{"formula": "R-niobium pentoxide", "sg": "C2/m", "case": "vacant oxygen site, site 4i at 0.15 0 0.51", "xc": "DD-RSH-CAM", "remark": "further charges may be stable", "zero phonon line (hole capture at charge +1) [eV]": 4.13, "relaxation energy (hole capture at charge +1) [eV]": 0.70, "mean phonon energy (hole capture at charge +1) [meV]": 106, "lower bound on the Huang Rhys factor (hole capture at charge +1)": 6.6, "classical barrier to nonradiative capture (hole capture at charge +1) [eV]": 4.21, "emission peak if radiative (hole capture at charge +1) [eV]": 3.43}
{"formula": "HfZrRhCu", "sg": "F-43m", "xc": "r2SCAN", "formation energy [eV per atom]": -0.47}
{"formula": "a-Co₅₀Fe₂₁Al₁₇Nb₁₂ (at.%)", "xc": "r2SCAN", "remark": "a learned potential made the glass; some cells are partly ordered", "harmonic heat capacity (100 K) [J/(g K)]": 0.234, "harmonic heat capacity (150 K) [J/(g K)]": 0.317, "harmonic heat capacity (200 K) [J/(g K)]": 0.361, "harmonic heat capacity (250 K) [J/(g K)]": 0.386, "harmonic heat capacity (300 K) [J/(g K)]": 0.400, "harmonic heat capacity (400 K) [J/(g K)]": 0.416}
{"formula": "V₄AlInC₂", "sg": "P-6m2", "case": "1 + 1 superlattice", "xc": "vdW-DF", "density of states within about 0.4 eV of the Fermi level [states/eV per atom]": 0.633}
{"formula": "zinc-blende BeSe", "sg": "F-43m", "case": "-0.8% biaxial strain in the (110) plane", "xc": "TASK", "calculated band gap [eV]": 3.86, "measured": "unstrained BeSe (adamantine, F-43m): band gap 4.3 eV (300 K)"}
{"formula": "LiF(100)/HfSiO₄(100) stack", "xc": "r2SCAN+rVV10 with HSE06 band edges", "valence offset (film less substrate) [eV]": -2.42, "conduction offset (film less substrate) [eV]": 2.14}
{"formula": "CaLa₂Se₃", "sg": "Immm", "xc": "r2SCAN+rVV10", "mean interband ε2 from 800 to 2500 nm": 9.0}
{"formula": "BPF6", "sg": "Cm", "xc": "r2SCAN+rVV10", "formation energy [eV per atom]": -2.59}
{"formula": "Mg3Sc2Si3O12", "sg": "Ia-3d", "xc": "r2SCAN", "electronic permittivity by r2SCAN": 3.26}
{"formula": "BaPdF₅", "sg": "C2/c", "xc": "r2SCAN", "volume [Å³ per atom]": 14.7}
{"formula": "Zr₂NiAs₂", "sg": "P6₃/mmc", "case": "(0001)-oriented surface, terminated by half a plane of As over Zr", "xc": "r2SCAN", "outer atoms move out from slab middle (As) [Å]": -0.01}
{"formula": "TlNpVO₆", "sg": "C2", "xc": "r2SCAN+U", "mean Bader basin volume (Tl) [Å³]": 31.8, "mean Bader basin volume (Np) [Å³]": 15.5, "mean Bader basin volume (V) [Å³]": 7.5, "mean Bader basin volume (O) [Å³]": 17.6}